Computed values

1. B2 ScZn (No. 221): r2SCAN+D3(BJ)-ATM unit cell volume 36.43 Å³, number of formula units Z 1
2. Au: r2SCAN+D4 cell volume V (4 atoms) 69.45 Å³, volume per atom 17.36 Å³
3. BaS6Sb2Sn (No. 15): r²SCAN cell volume 1118 Å³, number of atoms in the cell 40
4. CdPb4Se5 (No. 87): HSE unit cell volume 564.0 Å³, number of formula units Z 2